DFT results

iron tetrafluoride (FeF₄) (I4̄2m) by r2SCAN+D3(BJ) (remark: doubtful: two programs disagree under rVV10) → unit cell volume (10 atoms) 128.4 Å³
tantalum ditelluride (TaTe₂) (P6̄m2) by rVV10 → volume of the unit cell (Z = 4) 335.6 Å³, volume per atom 27.97 Å³
Sr₂La₂O₅ (Cmcm) by HSE06 → cell volume V 627.1 Å³, number of formula units Z 4
mercury telluride (HgTe) (F4̄3m) by PET-MAD-S 1.6 (machine-learned potential) → unit cell volume (8 atoms) 284.8 Å³, volume per atom 35.59 Å³
NaPdBr₄ (P2₁/c) by r2SCAN+rVV10 → conventional cell volume 321.2 Å³, number of formula units Z 2, volume per atom 26.77 Å³
Ba2Mn2AsP3 (Imm2) by r2SCAN → volume of the conventional unit cell 381.8 Å³, number of formula units Z 2, volume per atom 23.86 Å³
Ni₃VO₄(AsO₄) (C2/m) by r2SCAN+U → cell volume V 551.2 Å³, number of atoms in the cell 52
Sr₂PtCuAs₂ (P6̄m2) by HSE06 → volume of the conventional unit cell 139.3 Å³, number of atoms in the cell 6